{"compound": "orthorhombic Zr-Rh-Pt-Pd compound ZrRhPtPd", "space_group": "Pmmm", "method": "DFT (LDA)", "cell volume (4 atoms) [Å³]": 60.71}